DFT results

Within r2SCAN meta-GGA, intermetallic Mg3RuAg2In3 (space group No. 189) is found to have an interband contribution to ε2 at 0.5 eV of 99, an interband contribution to ε2 at 0.75 eV of 57, an interband contribution to ε2 at 1 eV of 36, an interband contribution to ε2 at 1.25 eV of 29, an interband contribution to ε2 at 1.5 eV of 26 and an interband contribution to ε2 at 2 eV of 20.
Within r2SCAN with HSE06 band edges, interstitial O in monoclinic HfO2 (space group P21/c) is found to have a no-phonon line energy for electron trapping by the defect in charge state 0 of 3.09 eV and a classical CC-diagram barrier to nonradiative electron trapping by a defect of charge 0 of 0.00 eV.
Within r2SCAN+rVV10, the (010) surface of Y6IrI10 (space group P-1) (ending in I over I and Y, from the bulk band edges) is found to have a surface EA of 3.85 eV.
Mn7Pd9 (space group I4/mmm) was studied in r2SCAN meta-GGA, where its Mn 3d projected DOS at the Fermi level (states/eV per Mn atom) equals 0.15 and its Pd 4d projected DOS at the Fermi level (states/eV per Pd atom) equals 0.10.
AuAsTe4 (space group No. 12) (ε_[100] = +0.75%, uniaxial) was studied in r2SCAN meta-GGA, where its softest optical mode frequency at q = 0 (negative if unstable) equals 14.15 cm⁻¹.
ZnAl10O16 (zinc aluminum oxide) (space group No. 160) was studied in r2SCAN meta-GGA, where its first moment of the normalized zinc partial phonon density of states equals 211 cm⁻¹, its first moment of the normalized aluminum partial phonon density of states equals 444 cm⁻¹ and its first moment of the normalized oxygen partial phonon density of states equals 532 cm⁻¹.
Within r2SCAN meta-GGA, intermetallic V12PtGa3 (space group No. 47) is found to have a logarithmic volume derivative of the magnetic moment of 5.95 and a K of 163 GPa.
intermetallic Pt7Al2Sn (space group No. 139) was studied in r2SCAN meta-GGA, where its bulk modulus B0 equals 199 GPa.
V2Te3 (vanadium telluride) (space group No. 167) was studied in r2SCAN+rVV10, where its formation energy per atom equals -0.55 eV/atom.
Sr2CaSe3 (strontium calcium selenide) (space group No. 164) was studied in r2SCAN and r2SCAN+rVV10, where its static dielectric constant ε0 equals 10.4.
Within r2SCAN meta-GGA, intermetallic LaRuRhGa2 (space group No. 119) is found to have a ρa(300 K) of 58 uOhm cm and an electrical resistivity along the c axis at 300 K of 47 uOhm cm.
Within r2SCAN meta-GGA, the (112) face of SmRhGe3 (samarium rhodium germanide) (space group No. 107) is found to have a γ_surf of 1.01 J m-2.
CuBS2 (space group No. 122) was studied in AFQMC on cohesion (against r2SCAN), where its auxiliary-field quantum Monte Carlo correction to the cohesive energy equals -0.02 eV/atom.
Within r2SCAN+rVV10, rhombohedral InSe(0001)/cubic CaS(100) is found to have a work per unit area to separate the interface into two free surfaces of 0.270 J m-2, a shortest distance across the interface of 3.44 Å and an interfacial dipole shift of 0.175 eV.
Within r2SCAN meta-GGA, intermetallic Nb5ZnSn3 (space group No. 193) is found to have a N(EF) of 0.63 per eV per atom.
SrRuF5 (space group C2/c) was studied in r2SCAN shifted to the HSE06 gap, where its refractive index for 589 nm light polarised parallel to the b-axis equals 1.54, its refractive index at 589 nm normal to the bc plane equals 1.57 and its n (E ∥ c, λ = 589 nm) equals 1.63.